Computed values

| compound | space group | method | modulus of rigidity [GPa] | tensile modulus [GPa] | Poisson's ratio | volumetric mass density [g/cm³] | modulus of hydrostatic compression [GPa] | AU |
|---|---|---|---|---|---|---|---|---|
| Nb5Ga2Sb | I4/mcm | r²SCAN | 104 | 260 | 0.26 | 8.53 | 178 | 0.05 |